GFN1-xTB (tight binding) predicts that hexagonal gallium phosphide has a volume of the conventional unit cell of 90.16 Å³, a number of formula units Z of 2 and a volume per atom of 22.54 Å³.
r2SCAN meta-GGA gives RhAuCu4 (F-43m) a unit cell volume of 306.6 Å³ and a number of atoms in the cell of 24.